First-principles data

Pt3AuSn6 [R-3m] by DFT (r2SCAN) -> reflectance at 450 nm 64 %, reflectance at 550 nm 60 %, reflectance at 633 nm 58 %, reflectance at 650 nm 58 %
GaVO4 [C2/m], Cl on O's site, site 4i at 0.14 0 1.0, in the growth that favours it most by r2SCAN with HSE06 band edges (remark: further charges may be stable) -> formation energy (EF = Eg/2) 1.26 eV
Cs2Na(CO3)F [C2] by hybrid DFT (HSE06) -> calculated energy band gap 5.5 eV
NaAsS2 [Cc] by r2SCAN+D3(BJ) (remark: doubtful) -> hole effective mass (harmonic mean over directions) 1.074 mₑ
β-Ga2O3 [C2/m], In on Ga's site next to Zn on Ga's site by hybrid DFT (HSE06) -> E_bind (In(Ga)^{0} + Zn(Ga)^{+} → (In(Ga)–Zn(Ga))^{+}, energy released on pairing) -0.06 eV, E_bind (In(Ga)^{0} + Zn(Ga)^{0} → (In(Ga)–Zn(Ga))^{0}, energy released on pairing) -0.03 eV, E_bind (In(Ga)^{0} + Zn(Ga)^{-} → (In(Ga)–Zn(Ga))^{-}, energy released on pairing) 0.01 eV
Pt0.85Mo0.15Se2 [P-3m1], random alloy by r2SCAN+rVV10 -> mean first-shell distance R for Pt–Se pairs 2.51 Å, mean first-shell distance R for Mo–Se pairs 2.59 Å
olivine-type CaYGaO4, free holes by HSE06 + SOC -> 600 K Seebeck coefficient when doped to 1e+18 carriers per cubic centimeter 790 μV/K, 600 K Seebeck coefficient when doped to 1e+19 carriers per cubic centimeter 591 μV/K, 600 K Seebeck coefficient when doped to 1e+20 carriers per cubic centimeter 393 μV/K, 600 K Seebeck coefficient when doped to 1e+21 carriers per cubic centimeter 196 μV/K
FrKPo2 [P-6m2] by r2SCAN+rVV10 -> electron DOS mass mde 0.38 mₑ, electron effective density of states (Nc) at room temperature 5.9e+18 cm^-3, energy separation to the next conduction band 2.52 eV, valence-band hole effective mass 1.6 mₑ, valence-band density-of-states effective mass 4.9 mₑ, valence-band effective DOS at room temperature 2.7e+20 cm^-3
Ba2GaTeS5 [Cmc2_1] by hybrid DFT (HSE06) -> calculated band-gap energy (incl. SOC) 0.00 eV
MnPtGeO6 [P-31c] by r2SCAN+U -> Mn phonon band center 295 cm-1, Pt phonon band center 209 cm-1, Ge phonon band center 268 cm-1, O phonon band center 499 cm-1
LuSc3Mo4C8 [P3m1] by DFT (r2SCAN) -> enthalpy of formation -0.4 eV atom⁻¹
Na2SiSe4 [C2/m] by r2SCAN+rVV10 -> average Bader volume per Na atom 10.8 Å3, average Bader volume per Si atom 7.8 Å3, average Bader volume per Se atom 38.6 Å3